According to r²SCAN+D3(BJ), a 2D form of rhombohedral Hf1 Pt1 Se6 Sn1 (space group No. 146) (3-layer slab) has an energy of cleavage of 0.34 J/m^2.

At the r²SCAN+D3(BJ) level, a 2D form of monoclinic Hf1 Pt4 S2 Se8 (space group No. 8) (2-layer slab) shows an energy of cleavage of 0.37 J/m^2.

At the LDA level, a 2D form of trigonal P (space group No. 164) (thickness 1 layer) shows an energy of cleavage of 0.26 J/m^2.

At the rVV10 level, a 2D form of monoclinic ordered PtSe1.5Te0.5 (space group No. 11) (3-layer slab) shows an energy of cleavage of 0.63 J/m^2.

At the rVV10 level, a 2D form of monoclinic Mo2 Nb1 S10 Ti2 (space group No. 8) (2-layer slab) shows an energy of cleavage of 0.49 J/m^2.

At the rVV10 level, a 2D form of monoclinic ordered MoSe1.5Te0.5 (space group No. 6) (2-layer slab) shows an energy of cleavage of 0.45 J/m^2.

At the PET-OMAD-S+D3(BJ) (machine-learned potential) level, a 2D form of trigonal Ga1 Ge1 Sb1 Se1 (space group No. 156) (thickness 1 layer) shows an energy of cleavage of 0.55 J/m^2.

According to rVV10, a sheet of W2Mo3S4Se6 (space group Cm) (1 layer) has an energy of cleavage of 0.45 J/m^2.

According to rVV10, a 2D form of trigonal Bi1 Br1 Po1 (space group No. 156) (3-layer slab) has an energy of cleavage of 0.59 J/m^2.

At the r²SCAN+D4 level, a 2D form of monoclinic Ag1 Br1 Cl1 (space group No. 11) (thickness 1 layer) shows an energy of cleavage of 0.24 J/m^2.

At the rVV10 level, a sheet of AuI (space group C2/m) (1 layer) shows an energy of cleavage of 0.28 J/m^2.

According to rev-vdW-DF2, a 2D form of rhombohedral Pt1 S6 Sn2 (space group No. 148) (thickness 1 layer) has an energy of cleavage of 0.29 J/m^2.

According to HSE06+D3, a sheet of HgPtCl6 (space group C2/m) (1 layer) has an energy of cleavage of 0.18 J/m^2.

According to LDA, a 2D form of hexagonal Bi1 Cl1 Te1 (space group No. 186) (2-layer slab) has an energy of cleavage of 0.31 J/m^2.

At the rVV10 level, a 2D form of monoclinic Hg1 Se2 Te1 (space group No. 12) (3-layer slab) shows an energy of cleavage of 0.60 J/m^2.

According to rVV10, a 2D form of trigonal Hf3 S4 Se2 (space group No. 157) (4-layer slab) has an energy of cleavage of 0.39 J/m^2.

According to r²SCAN+D3(BJ)-ATM, a sheet of Sc3CF3 (space group R-3) (2 layers) has an energy of cleavage of 0.41 J/m^2.

At the HSE06+D3 level, a 2D form of monoclinic Cl1 Ga1 (space group No. 12) (3-layer slab) shows an energy of cleavage of 0.13 J/m^2.

According to r²SCAN+D3(BJ), a sheet of TaMoTe4 (space group Pmn21) (2 layers) has an energy of cleavage of 0.53 J/m^2.

At the MACE-MPA-0+D3(BJ) (machine-learned potential) level, a 2D form of rhombohedral I6 Li2 Se1 (space group No. 148) (3-layer slab) shows an energy of cleavage of 0.22 J/m^2.

According to r²SCAN+D3(BJ), a 2D form of tetragonal H4NBr (2-layer slab) has an energy of cleavage of 0.46 J/m^2.

At the LDA level, a sheet of CdAt2 (space group R-3m) (2 layers) shows an energy of cleavage of 0.13 J/m^2.

According to r²SCAN+D3(BJ), a sheet of W2S3Te (space group C2/m) (1 layer) has an energy of cleavage of 0.46 J/m^2.

At the HSE06+D3 level, a 2D form of orthorhombic ordered In0.5Ga0.5Se (space group No. 51) (thickness 1 layer) shows an energy of cleavage of 0.18 J/m^2.

At the r²SCAN+D3(BJ) level, a 2D form of monoclinic Ta1 Te6 Zr2 (space group No. 12) (thickness 1 layer) shows an energy of cleavage of 0.40 J/m^2.

At the r²SCAN+D3(BJ)-ATM level, a sheet of MoSSe (space group Pmmn) (1 layer) shows an energy of cleavage of 0.31 J/m^2.

According to rVV10, a 2D form of monoclinic Co1 Mn1 O4 (space group No. 12) (thickness 1 layer) has an energy of cleavage of 0.57 J/m^2.

At the LDA level, a 2D form of hexagonal Cl1 Sb1 Se1 (space group No. 186) (3-layer slab) shows an energy of cleavage of 0.23 J/m^2.

At the PET-OMat-S+D3(BJ) (machine-learned potential) level, a sheet of NbCoTe2 (space group P3m1) (2 layers) shows an energy of cleavage of 0.61 J/m^2.

At the r²SCAN+rVV10 level, a 2D form of orthorhombic C3 Ge2 Si4 Sn1 (space group No. 44) (thickness 1 layer) shows an energy of cleavage of 0.35 J/m^2.

At the HSE06+D3 level, a sheet of HfZrS4 (space group C2/c) (2 layers) shows an energy of cleavage of 0.25 J/m^2.

According to r²SCAN+D3(BJ), a 2D form of monoclinic Cl4 Na1 O1 Os1 (space group No. 12) (thickness 1 layer) (remark: doubtful) has an energy of cleavage of 0.24 J/m^2.